Calculated properties

r²SCAN run on Zn3BeS4 (space group R3m) finished: average volume per atom = 18.3 Å3/atom